1. simple cubic bismuth: DFT-PBEsol conventional cell volume 33.70 Å³, number of atoms in the cell 1, volume per atom 33.70 Å³